DFT results

1. SrBiO$_2$I (Cmcm): MACE-MPA-0 (machine-learned potential) volume of the conventional unit cell 483.7 Å³, number of formula units Z 4
2. W2Mo (Cmme): PET-MAD-S 1.6 (machine-learned potential) unit cell volume (12 atoms) 190.9 Å³
3. Zr2TiO6 (P-31m): r2SCAN meta-GGA unit-cell volume 105.3 Å³, number of formula units Z 1
4. hcp Cu (P63/mmc): DFT (PBEsol) conventional cell volume (2 atoms) 22.74 Å³
5. 1T-chromium ditelluride: DFT (PBE) unit cell volume (3 atoms) 78.90 Å³
6. In$_8$Te$_3$Se$_3$S$_2$ (Pm): r2SCAN+D3(BJ) cell volume V 498.6 Å³, number of formula units Z 1, volume per atom 31.16 Å³
7. Pr$_2$Zn$_7$Al (P-4m2): DFT (PBEsol) cell volume V 184.7 Å³, number of atoms in the cell 10
8. Mn$_2$FeGa (P4/mmm): rMS-RPBEl (remark: doubtful) conventional cell volume (4 atoms) 49.58 Å³, volume per atom 12.39 Å³
9. Ag$_8$Sn (I4/mmm): HSE06 hybrid DFT unit cell volume (18 atoms) 329.7 Å³
10. LaCoSi$_2$ (Cmcm): SevenNet-0 (machine-learned potential) cell volume V 285.3 Å³, number of formula units Z 4
11. LiSbO$_2$ (C2/c): r2SCAN+D4 volume of the conventional unit cell 243.5 Å³, number of formula units Z 4
12. HfNiCuIn (F-43m): r2SCAN+rVV10 volume of the conventional unit cell 245.5 Å³, number of formula units Z 4